Computed values

PbHf<sub>x</sub>Sn<sub>1−x</sub>O<sub>3</sub> (x = 0.75)/Sr<sub>x</sub>Ca<sub>1−x</sub>HfO<sub>3</sub> (x = 0.5) heterojunction, coherently strained to (001)-oriented Sr<sub>0.5</sub>Ca<sub>0.5</sub>HfO<sub>3</sub> | a dielectric-dependent hybrid+SOC (remark: this method failed a lab check: barrier for electrons) | conduction band offset (Sr<sub>0.5</sub>Ca<sub>0.5</sub>HfO<sub>3</sub> relative to PbHf<sub>0.75</sub>Sn<sub>0.25</sub>O<sub>3</sub>): 2.339 eV
In<sub>0.4375</sub>Ga<sub>0.5625</sub>As<sub>0.625</sub>P<sub>0.375</sub>/In<sub>0.3125</sub>Al<sub>0.3125</sub>Ga<sub>0.375</sub>P heterojunction, coherently strained to (001)-oriented GaAs | HSE06+SOC | conduction band offset (In<sub>0.3125</sub>Al<sub>0.3125</sub>Ga<sub>0.375</sub>P relative to In<sub>0.4375</sub>Ga<sub>0.5625</sub>As<sub>0.625</sub>P<sub>0.375</sub>): 0.320 eV | valence band offset (In<sub>0.4375</sub>Ga<sub>0.5625</sub>As<sub>0.625</sub>P<sub>0.375</sub> relative to In<sub>0.3125</sub>Al<sub>0.3125</sub>Ga<sub>0.375</sub>P): 0.524 eV | computed bandgap of In<sub>0.4375</sub>Ga<sub>0.5625</sub>As<sub>0.625</sub>P<sub>0.375</sub>: 1.20 eV | computed bandgap of In<sub>0.3125</sub>Al<sub>0.3125</sub>Ga<sub>0.375</sub>P: 2.04 eV
β-(Al<sub>x</sub>In<sub>1−x</sub>)<sub>2</sub>O<sub>3</sub> (x = 0.75)/β-(In<sub>x</sub>Ga<sub>1−x</sub>)<sub>2</sub>O<sub>3</sub> (x = 0.125) heterojunction, coherently strained to (001)-oriented β-Al<sub>1.5</sub>In<sub>0.5</sub>O<sub>3</sub> | a dielectric-dependent hybrid+SOC | conduction band offset (β-In<sub>0.25</sub>Ga<sub>1.75</sub>O<sub>3</sub> relative to β-Al<sub>1.5</sub>In<sub>0.5</sub>O<sub>3</sub>): -0.947 eV | computed bandgap of β-Al<sub>1.5</sub>In<sub>0.5</sub>O<sub>3</sub>: 6.105 eV | computed bandgap of β-In<sub>0.25</sub>Ga<sub>1.75</sub>O<sub>3</sub>: 4.863 eV
In<sub>x</sub>Ga<sub>1−x</sub>P (x = 0.5)/In<sub>0.125</sub>Al<sub>0.3125</sub>Ga<sub>0.5625</sub>As<sub>0.625</sub>P<sub>0.375</sub> heterojunction, coherently strained to (001)-oriented GaAs | HSE06+SOC | conduction band offset (In<sub>0.125</sub>Al<sub>0.3125</sub>Ga<sub>0.5625</sub>As<sub>0.625</sub>P<sub>0.375</sub> relative to In<sub>0.5</sub>Ga<sub>0.5</sub>P): 0.174 eV | valence band offset (In<sub>0.5</sub>Ga<sub>0.5</sub>P relative to In<sub>0.125</sub>Al<sub>0.3125</sub>Ga<sub>0.5625</sub>As<sub>0.625</sub>P<sub>0.375</sub>): -0.181 eV | computed bandgap of In<sub>0.5</sub>Ga<sub>0.5</sub>P: 1.94 eV | computed bandgap of In<sub>0.125</sub>Al<sub>0.3125</sub>Ga<sub>0.5625</sub>As<sub>0.625</sub>P<sub>0.375</sub>: 1.93 eV
Ge/Si<sub>1−x</sub>Ge<sub>x</sub> (x = 0.46875) heterojunction, coherently strained to (110)-oriented Si<sub>0.125</sub>Ge<sub>0.875</sub> | HSE06+SOC | conduction band offset (Si<sub>0.53125</sub>Ge<sub>0.46875</sub> relative to Ge): -0.143 eV | valence band offset (Ge relative to Si<sub>0.53125</sub>Ge<sub>0.46875</sub>): 0.389 eV | computed bandgap of Ge: 0.676 eV | computed bandgap of Si<sub>0.53125</sub>Ge<sub>0.46875</sub>: 0.922 eV
MgS<sub>1−x</sub>Se<sub>x</sub> (x = 0.375)/CdS<sub>1−x</sub>Se<sub>x</sub> (x = 0.0625) heterojunction, coherently strained to (110)-oriented InP | HSE06+SOC | conduction band offset (CdS<sub>0.9375</sub>Se<sub>0.0625</sub> relative to MgS<sub>0.625</sub>Se<sub>0.375</sub>): -1.218 eV | computed bandgap of MgS<sub>0.625</sub>Se<sub>0.375</sub>: 3.582 eV | computed bandgap of CdS<sub>0.9375</sub>Se<sub>0.0625</sub>: 2.028 eV
KTa<sub>x</sub>Sb<sub>1−x</sub>O<sub>3</sub> (x = 0.25)/YScO<sub>3</sub> heterojunction, coherently strained to (001)-oriented YScO<sub>3</sub> | a dielectric-dependent hybrid+SOC (remark: this method failed a lab check: barrier for electrons) | conduction band offset (YScO<sub>3</sub> relative to KTa<sub>0.25</sub>Sb<sub>0.75</sub>O<sub>3</sub>): 4.044 eV
Al<sub>x</sub>Ga<sub>1−x</sub>As (x = 0.75)/GaAs heterojunction, coherently strained to (001)-oriented Al<sub>0.0625</sub>Ga<sub>0.9375</sub>As | HSE06+SOC | conduction band offset (GaAs relative to Al<sub>0.75</sub>Ga<sub>0.25</sub>As): -0.225 eV | valence band offset (Al<sub>0.75</sub>Ga<sub>0.25</sub>As relative to GaAs): -0.435 eV | computed bandgap of Al<sub>0.75</sub>Ga<sub>0.25</sub>As: 1.962 eV | computed bandgap of GaAs: 1.302 eV